Simulation summary

M06-HF gives monoclinic AuGaOS [P2_1/c] a computed bandgap energy of 9.1 eV.
r2SCAN gives monoclinic PdAu2Sn6 [C2/m] a computed bandgap energy of 0.0 eV.
BLYP gives orthorhombic Hf2Ti2In [Pmmn] (superlattice period 2 + 2) a computed bandgap energy of 0.0 eV.
HSE06 predicts that GaGeBr3 [Cmcm] has a computed bandgap energy of 2.4 eV.
HSE06 predicts that BaGaH4I [C2/m] has a computed bandgap energy of 4.0 eV.
HSE06 predicts that triclinic CuNiSe2 [P-1] has a computed bandgap energy of 0.0 eV.
HSE06 predicts that Mg4LaZn [Pmma] has a computed bandgap energy of 0.0 eV.
r2SCAN+U gives monoclinic BiFe6O2(PO4)6 [Pm] a computed bandgap energy of 0.0 eV.
LDA predicts that a free-standing 2D crystal of monoclinic VPt3S2Se6 [Pm] (1 monolayer) (remark: doubtful: the gap is so narrow that the bands may be crossed or inverted) has a computed bandgap energy of 0.1 eV.
HSE06 predicts that monoclinic Gd4VO4Se4 [C2/m] has a computed bandgap energy of 1.8 eV.
r2SCAN predicts that rhombohedral Sc2MgS [R3m] has a computed bandgap energy of 0.0 eV.
HSE06 predicts that monoclinic Ni7CoNSe15 [Cm] has a computed bandgap energy of 0.0 eV.
r2SCAN gives cubic La6Al2N [Fm-3m] a computed bandgap energy of 0.0 eV.
HSE06 gives monoclinic Tl2PaPuS4 [P2/m] a computed bandgap energy of 0.4 eV.
HSE06 predicts that monoclinic La2FeC2 [C2/m] has a computed bandgap energy of 0.0 eV.
TASK predicts that rhombohedral Ga7P2As2Sb3 [R3m] (remark: doubtful: so small a gap may close between the k-points) has a computed bandgap energy of 0.1 eV.
HSE06 gives tetragonal LaCoGe3 [I4mm] (+2% equibiaxial strain in (001)) a computed bandgap energy of 0.0 eV. When unstrained LaCoGe3 (I4mm) is measured, the band gap is 0 eV (a metal, no gap).
HISS predicts that La3AlC [Pm-3m] has a computed bandgap energy of 0.0 eV.
HSE06 predicts that monoclinic TlAcO3 [P2_1/m] has a computed bandgap energy of 2.4 eV.
HSE06 gives orthorhombic CdHgSTe [Pmm2] a computed bandgap energy of 0.6 eV.
HSE06 gives Mn2FeCo [Imm2] a computed bandgap energy of 0.0 eV.
HSE06 gives monoclinic In6P5As [C2] a computed bandgap energy of 1.2 eV.
r2SCAN gives tetragonal Cu5SnSi [P4/mmm] a computed bandgap energy of 0.0 eV.
PBEsol+DMFT gives cubic Cr2Ru [Fd-3m] (pressure: 4.5 GPa) a computed bandgap energy of 0.0 eV.